Within GGA-PBEsol, δ′-NTi2 is found to have a cell volume V (12 atoms) of 147.9 Å³. Ca2CdO4Sr (R-3m) was studied in r²SCAN, where its cell volume V (hexagonal axes) equals 343.9 Å³ and its number of formula units Z equals 3.